First-principles data

compound, symmetry, system, theory, result
In4NAs3, #25, -, HSEsol, volume per atom 24 A^3/atom
Co2As(010) slab, #38, "Co-terminated, with As beneath", DFT (r2SCAN), local magnetic moment of the topmost Co atoms 1.40 μB